Simulation summary

According to r2SCAN meta-GGA, NaClO$_{4}$ in P$\bar{4}$3m, #215 has a cell volume (Z = 1) of 81.54 Å³. According to r2SCAN meta-GGA, Fe5N in C2/c has a cell volume of 265.0 Å³ and a number of formula units Z of 4.